DFT results

formula, space group, functional, mean Ir-site bond distance (CN = 6) [Å]
ZrIr2SSe5, Cm, r2SCAN+rVV10, 2.472